Computed values

optB88-vdW run on tetragonal SrZn4Ge3 (P4/mmm) finished: cell volume V = 160.7 Å³, number of formula units Z = 1, volume per atom = 20.09 Å³
vdW-DF run on tetragonal Ca2MgNSb (P4/mmm) finished: cell volume V = 108.8 Å³, number of formula units Z = 1
DFT-PBEsol run on monoclinic Cd2HgZnS3Se (Pm) finished: cell volume V = 193.3 Å³, number of formula units Z = 1
DFT-PBEsol run on monoclinic gallium(III) oxide finished: cell volume V (20 atoms) = 214.6 Å³, volume per atom = 10.73 Å³